Simulation summary

r2SCAN meta-GGA predicts that tetragonal Ta3Mo2Pt (P4/mmm) has a computed band gap with spin-orbit coupling of 0.00 eV.
r2SCAN+rVV10 gives monoclinic Si2O3S (P21) a net moment of 0.00 μB per atom.
HSE06+D3(BJ) gives C2H12Ga2N2 (P21/c) (at 2 GPa) (remark: doubtful) a hole mass (harmonic mean over directions) of 1.718 m_e.
HSE06 hybrid DFT gives tetragonal TaPd6Bi (P4/mmm) a volume of 16.2 Å³ per atom.
GFN1-xTB (tight binding) predicts that trigonal Ge5C (P3m1) has a density of states within about 0.2 eV of the Fermi level of 0.118 states/eV per atom.
r2SCAN meta-GGA gives Sn-119 Moessbauer spectrometry of rhombohedral Ag2CoSn3Se8 (R-3m) an isomer shift against CaSnO3 or SnO2 (Sn) of 1.66 mm/s, a quadrupole splitting (Sn) of 0.34 mm/s, a field gradient Vzz (Sn) of -3.89 ×10²¹ V/m² and a field gradient's asymmetry (Sn) of 0.62.
r2SCAN+rVV10+SOC predicts that a sheet of HfSnPtS6 (P312) (1 layer) has a cleavage energy of 0.25 J/m².
r2SCAN meta-GGA predicts that monoclinic Ag2AuF6 (C2/c) has a plasma frequency of 1.62 eV, a rms Fermi velocity of 3.38 ×10⁵ m/s, a resistivity times mean free path of 63.6 ×10⁻¹⁶ Ω m², a lowest plasma frequency of 0.04 eV, a highest plasma frequency of 2.79 eV and a resistivity times mean free path along best axis of 21.2 ×10⁻¹⁶ Ω m².
r2SCAN meta-GGA predicts that tetragonal SrIrPtGa2 (P4/nmm) has a field gradient Vzz (Sr) of -0.14 ×10²¹ V/m², a field gradient's asymmetry (Sr) of 0.00, a quadrupole coupling size (Sr) of 1.04 MHz and a highest NQR line (Sr) of 0.174 MHz.
r2SCAN meta-GGA gives the (010) surface of Sr2CeO4 (Pbam) (15.4 Å film) a surface electron affinity of 1.79 eV.
HSE06 hybrid DFT predicts that monoclinic Sn6TeSe5 (C2/m) has a computed band gap with spin-orbit coupling of 0.14 eV.
r2SCAN meta-GGA predicts that orthorhombic NiGeTe (Pmn21) has a unscreened plasma energy of free electrons of 3.74 eV, a least unscreened plasma energy over polarisations of 3.05 eV, a lowest plasmon of 18.42 eV, a sunlight absorbed by an opaque piece of 42 %, a daylight through a 10 nm film of 14 % and a width of hyperbolic range of 0.00 eV.
HSE06 hybrid DFT predicts that L10 VIr (P4/mmm) (+1% biaxial strain in the (100) plane) has a lowest optical phonon at the zone centre (negative if imaginary) of 167.8 cm⁻¹.
r2SCAN meta-GGA predicts that NiAs-type BeTe (P63/mmc) has a plasma frequency of 2.47 eV, a rms Fermi velocity of 6.14 ×10⁵ m/s, a resistivity times mean free path of 54.3 ×10⁻¹⁶ Ω m², a lowest plasma frequency of 2.13 eV, a highest plasma frequency of 3.04 eV and a resistivity times mean free path along best axis of 38.4 ×10⁻¹⁶ Ω m².
r2SCAN+U+rVV10 predicts that KTi2Br8 (P-1) has an energy above hull of 96 meV/atom and a density of 3.37 g/cm³.
r2SCAN meta-GGA gives monoclinic CuAuSe2S2 (P21/m) (evaluated at temperature T = 300 K) a lattice thermal conductivity (a) of 2.5 W/(m K), a lattice thermal conductivity (b) of 5.7 W/(m K) and a lattice thermal conductivity (c) of 6.6 W/(m K).
r2SCAN with HSE06 band edges gives a Br monovacancy in orthorhombic Ba(OH)Br (Pnma) a transition level above valence band (+1/0) of 4.52 eV, a transition level below conduction band (+1/0) of 1.23 eV, a transition level above valence band (0/-1) of 5.40 eV and a transition level below conduction band (0/-1) of 0.35 eV.
r2SCAN+rVV10 gives triclinic Tl2SiS3 (P-1) an electron density of states mass of 1.2 m_e, an effective density of conduction states at 300 K of 3.3e+19 per cm³, a distance to the next conduction band of 0.56 eV, a hole mass of 1.0 m_e, a hole density of states mass of 2.2 m_e and an effective density of valence states at 300 K of 8.1e+19 per cm³.
r2SCAN+SOC gives orthorhombic La2Co2Cu (Immm) an orbital moments (spins along a, Co) of 0.071 μB.
r2SCAN meta-GGA predicts that monoclinic MgCd2TeO6 (P21/c) has a distance to the next valence band of 0.02 eV.
r2SCAN+SOC predicts that cubic Zn4B6O12Se (I-43m) has a valence split off energy of 0.12 eV, a valence spin splitting of 0.00 meV and a conduction spin splitting of 0.00 meV.
DFT (PBEsol) predicts that monoclinic AuGeAs2 (C2/m) (under an applied pressure of 20 GPa) has a density of states within about 0.2 eV of the Fermi level of 0.377 states/eV per atom.
AM05 predicts that rhombohedral Mo2N (R-3m) (under an applied pressure of 8 GPa) has a lowest optical phonon at the zone centre (negative if imaginary) of 149.8 cm⁻¹.
r2SCAN meta-GGA predicts that monoclinic La8Co2C (C2/m) has a site moments (Co) of -0.06 μB and a site moments (C) of -0.04 μB.